CrSiPO (space group P4/nmm)
functional: r2SCAN meta-GGA
total magnetic moment per atom: 0.00 μB/atom

MgCu2SiS4 (space group I-42m)
functional: r2SCAN meta-GGA
total magnetic moment per atom: 0.00 μB/atom